Se₇Sn₄Sr₃ (C2, no. 5)
functional: r2SCAN+rVV10
mass density: 5.23 g/cc
energy above the lowest-energy combination of other phases: 40 meV/atom
atomization energy per atom: 4.01 eV/atom

FNaO₃W (P2₁, no. 4)
functional: r2SCAN+rVV10
mass density: 5.98 g/cc
energy above the lowest-energy combination of other phases: 2 meV/atom
atomization energy per atom: 5.72 eV/atom

Nd2TiN2S2 (I4/mmm)
functional: r2SCAN
mass density: 6.00 g/cc
energy above the lowest-energy combination of other phases: -21 meV/atom

AuFePd₂ (P4/mmm, no. 123)
functional: r2SCAN
mass density: 12.88 g/cc
atomization energy per atom: 4.21 eV/atom
N(EF): 0.35 per eV per atom

B₂CGdRh₂ (I4/mmm, no. 139)
functional: r2SCAN
mass density: 8.88 g/cc
energy above the lowest-energy combination of other phases: -9 meV/atom
atomization energy per atom: 6.47 eV/atom
N(EF): 0.33 per eV per atom

CaRh₂ (Fd3̄m, no. 227)
functional: r2SCAN
mass density: 7.74 g/cc
atomization energy per atom: 4.76 eV/atom
N(EF): 1.13 per eV per atom

BaH₄O₄Pd (I4cm, no. 108)
functional: r2SCAN+rVV10
mass density: 4.50 g/cc
energy above the lowest-energy combination of other phases: 48 meV/atom
atomization energy per atom: 4.14 eV/atom

As₂Be₂KLi (P3̄m1, no. 164)
functional: r2SCAN
mass density: 3.14 g/cc
energy above the lowest-energy combination of other phases: 25 meV/atom
atomization energy per atom: 3.17 eV/atom